## WNaS4 (P2)
r²SCAN+rVV10 results
magnetic moment per atom: 0.00 μ_B/atom

## PbSrLi2Cl6 (R3)
r²SCAN+rVV10 shifted to the HSE06 gap results
refractive index n (λ → ∞): 1.85
ε∞: 3.42
index of refraction n for 589 nm light: 1.89
long-wavelength Δn: 0.032
birefringence (λ = 589 nm): 0.035
Abbe's number: 30

## FeSr2H6 (Fm-3m), temperature: 300 K
DFT-r2SCAN results
phonon frequency below which 50% of the heat is carried: 84 cm-1
phonon frequency below which 90% of the heat is carried: 144 cm-1

## AlIn2Pd5 (Pbam)
DFT-r2SCAN results
plasma energy ħω_p: 4.02 eV
RMS Fermi velocity: 5.39 ×10⁵ m/s
ρλ: 17.6 ×10⁻¹⁶ Ω m²
minimum unscreened plasma frequency: 3.70 eV
max. plasma freq.: 4.23 eV
resistivity–mean free path product along the best axis: 15.4 ×10⁻¹⁶ Ω m²

## Heusler AlHfCu2(100) surface (Fm-3m)
DFT-PBEsol results
surface energy per unit area: 2.16 J/m2

## AmLaBr4 (C2/c)
r²SCAN+rVV10 results
principal component of the electric field gradient at the lanthanum site: -8.94 ×10²¹ V/m²
η of the EFG at La: 0.50
modulus of the lanthanum nuclear quadrupole coupling e²Qq/h: 44.5 MHz
max. NQR freq. (La): 9.29 MHz

## Cr2FeNi9 (P4/mmm)
DFT-r2SCAN results
Cr 3d PDOS per atom integrated over occupied states: 5.2
occupied Cr 3d band center relative to the Fermi level: -2.01 eV
Fe 3d PDOS per atom integrated over occupied states: 6.6
occupied Fe 3d band center relative to the Fermi level: -3.71 eV
Ni 3d PDOS per atom integrated over occupied states: 8.8
occupied Ni 3d band center relative to the Fermi level: -2.29 eV

## cubic GeTe (Fm-3m)
DFT-r2SCAN results
cell parameter a: 5.975 Å
crystal density: 6.236 g/cm³
nearest-neighbor distance averaged over all atoms: 2.987 Å
experiment: a = 6.02 Å (cubic), density 6.19 g/cm³ (β, cubic)

## Ca2Sr5 (C2/m)
DFT-r2SCAN results
mean atomic volume: 52.6 Å3/atom

## GaS2 (P-1)
r²SCAN+rVV10 results
phonon contribution to the Helmholtz free energy (T = 50 K): 42 meV per atom
phonon contribution to the Helmholtz free energy (T = 100 K): 38 meV per atom
phonon contribution to the Helmholtz free energy (T = 200 K): 22 meV per atom
phonon contribution to the Helmholtz free energy (T = 600 K): -125 meV per atom
phonon contribution to the Helmholtz free energy (T = 1000 K): -343 meV per atom

## CuErP2 (Pnma)
DFT-r2SCAN results
N(EF): 0.12 per eV per atom

## Pd12Ca (P6/mmm)
DFT-r2SCAN results
Fermi-level DOS projected onto Ca 3d orbitals (per eV per Ca atom): 0.089
Fermi-level DOS projected onto Pd 4d orbitals (per eV per Pd atom): 1.23

## Cr3Ca5O12Cl (P63)
r²SCAN+U results
mean atomic volume: 14.3 Å3/atom

## GaZn2O2N (R3m)
DFT-HSE06 results
mean atomic volume: 11.7 Å3/atom

## Nd2Pt2O7 (Fd-3m), electrons
DFT-HSE06 results
peak thermoelectric power factor per relaxation time at 300 K: 7.9 ×10¹⁰ W/(m K² s)
peak thermoelectric power factor per relaxation time at 600 K: 20 ×10¹⁰ W/(m K² s)
peak thermoelectric power factor per relaxation time at 900 K: 32 ×10¹⁰ W/(m K² s)

## IF3 (Cmc21)
DD-r²SCANH results
calculated energy band gap: 4.85 eV